* YScAl2Ge2 (Pm): PET-MAD-S 1.6 (machine-learned potential) unit cell volume (6 atoms) 114.8 Å³
* Zr3PtPd2Al3 (P-62m): optB88-vdW unit cell volume 160.9 Å³, number of atoms in the cell 9
* LuFeGe2 (Cmcm): r2SCAN meta-GGA unit cell volume 274.6 Å³, number of formula units Z 4
* V2PdAu (P4/mmm): r2SCAN meta-GGA unit cell volume 57.88 Å³, number of formula units Z 1, volume per atom 14.47 Å³
* Li3Ca2PtO6 (C2/m): r2SCAN meta-GGA unit cell volume 269.5 Å³, number of atoms in the cell 24, volume per atom 11.23 Å³
* HfZr2Pt4Ge2Si2 (Immm): r2SCAN meta-GGA unit cell volume (Z = 2) 365.1 Å³, volume per atom 16.60 Å³
* Zr3O (R-3c): DFT-LDA unit cell volume (hexagonal axes) 410.4 Å³, number of atoms in the cell 24
* Co7Si4 (P-6m2): WC unit cell volume (Z = 1) 121.9 Å³